DFT results

Task: estimate the GFN1-xTB (tight binding) result for trigonal ordered Sn0.25Si0.75 [P3m1, No. 156].
Answer: unit cell volume 387.8 Å³, number of atoms in the cell 16 and volume per atom 24.24 Å³

Q: What does PET-OMAD-S (machine-learned potential) give for cubic NaAg3SiSe4 [P-43m, No. 215]?
A: The volume of the conventional unit cell is 256.8 Å³, the number of atoms in the cell is 9 and the volume per atom is 28.53 Å³.

Task: estimate the PET-OMat-S (machine-learned potential) result for rhombohedral Co3NiSn4 [R3, No. 146].
Answer: volume of the conventional unit cell (hexagonal axes, 24 atoms) 381.9 Å³

Q: What does r2SCAN give for rhombohedral La2FeGaO6 [R-3, No. 148]?
A: The unit-cell volume (hexagonal axes, Z = 3) is 359.7 Å³.

Task: estimate the SevenNet-0 (machine-learned potential) result for LaScGa2O6 [P4/mmm].
Answer: conventional cell volume 114.4 Å³, number of atoms in the cell 10 and volume per atom 11.44 Å³

Q: What does r2SCAN give for Gd2YIrAu2In3 [Amm2]?
A: The unit cell volume is 407.2 Å³ and the number of atoms in the cell is 18.

Task: estimate the r2SCAN result for Ba2IrNiO6 [Fm-3m] (remark: doubtful: the cell isn't fully relaxed).
Answer: unit cell volume (Z = 4) 519.6 Å³

Task: estimate the r2SCAN0 result for orthorhombic Sr2CdSe3 [Immm, No. 71].
Answer: cell volume V (12 atoms) 335.9 Å³ and volume per atom 27.99 Å³

Task: estimate the r2SCAN result for rhombohedral Ge3Si [R3m, No. 160].
Answer: unit cell volume (hexagonal axes) 264.6 Å³ and number of formula units Z 3

Task: estimate the BLYP result for δ-aluminum oxyhydroxide [Pmn21, No. 31].
Answer: unit-cell volume (Z = 2) 60.32 Å³

Q: What does r2SCAN give for orthorhombic CdZnTeI2 [Imm2, No. 44]?
A: The volume of the conventional unit cell is 376.0 Å³ and the number of formula units Z is 2.

Task: estimate the r2SCAN result for tetragonal BaRuGe [P4/nmm, No. 129].
Answer: volume of the unit cell (Z = 2) 164.9 Å³